DFT results

Task: estimate the DFT-r2SCAN result for La6Ag3Ga (P2_1/m).
Answer: unit cell volume 590.0 Å³, number of atoms in the cell 20 and volume per atom 29.50 Å³